Computed values

| formula | space group | system | method | average electron effective mass [m_0] |
|---|---|---|---|---|
| beta-ThNa2F6 | - | - | r2SCAN meta-GGA | 22.00 |
| monoclinic C12H32N2O9 | C2 | - | r2SCAN+rVV10 | 4.10 |
| tetragonal tristrontium aluminate (Sr3Al2O6) | I4/mmm | - | r2SCAN+D4 | 0.62 |
| tetragonal Ca2SrPN | P4/mmm | - | r2SCAN meta-GGA | 0.29 |
| monoclinic ScYSrTe4 | P2/m | - | r2SCAN+rVV10 | 0.48 |
| monoclinic NbRbOBr4 | C2 | - | r2SCAN+rVV10 | 2.60 |
| indium vanadate-V | - | ε_biax = +2% in the (100) plane, all other strains zero | GGA-PBEsol | 1.88 |
| monoclinic GeSi | C2/m | - | r2SCAN meta-GGA | 0.34 |